Calculated properties

When CaZn₂N₂ (space group P3̄m1, #164) is calculated with RPBE, the E_form is -0.23 eV/atom.